| formula | symmetry | method | result |
|---|---|---|---|
| Mn6AlGe | No. 123 | DFT (r2SCAN) | B0 96 GPa |
| Cs2RbPaS4 | No. 10 | r2SCAN+rVV10 | occupied Pa 5f band center relative to the valence band maximum -0.96 eV; n(S 3p) per atom summed over filled states 4.8; occupied S 3p band center relative to the valence band maximum -1.37 eV |